[r2SCAN] Li2InAlGe2 [P-4m2]: magnetic moment per formula unit = 0.00 μB
[r2SCAN] Cu2HgSiS4 [Pmn21]: total magnetic moment = 0.00 μB/formula unit
[v2-sregTM] TiCo2Sn [P4/mmm] (remark: other calculations of this phase find no net moment): magnetic moment = 2.03 μB/formula unit
[optPBE-vdW] GdLaO2 [C2/m] (remark: another spin order may be lower): total magnetic moment = 6.74 μB/formula unit
[PBE] intermetallic TbRhIn5 [P4/mmm] (remark: 4f moments left out): net magnetic moment = 0.00 μB per formula unit
[r2SCAN] intermetallic Tb2Tc3Ga [R-3m] (remark: 4f moments left out): total magnetic moment = 0.00 μB/formula unit
[r2SCAN+rVV10] SnGeO2F4 [P-1]: total spin moment = 0.00 μB/formula unit
[vdW-DF2] intermetallic IrPd5Ni6 [Pmm2] (remark: another spin order may be lower): net magnetic moment = 5.48 μB per formula unit
[r2SCAN] GaSb (gallium antimonide): magnetic moment = 0.00 μB per formula unit
[r2SCAN] Ga5Al3SiO14 [Cm]: net magnetic moment = 0.00 μB per formula unit
[WC] intermetallic FeCoAl [P63/mmc] (remark: another spin order may be lower): net magnetic moment = 2.89 μB/formula unit
[r2SCAN+rVV10] intermetallic Fe2CoOs [Fm-3m]: total spin moment = 8.87 μB per formula unit
[PBE] Th3Sn2Te2 [I213]: total magnetic moment = 0.00 μB per formula unit
[r2SCAN+rVV10] Cd2TeS [P-4m2]: net magnetic moment = 0.00 μB per formula unit
[r2SCAN] Pt5TlSb (platinum thallium antimonide) [P4/mmm]: net moment per formula unit = 0.00 μB
[HSE06+D3] InI [Pnma]: magnetic moment = 0.00 μB/formula unit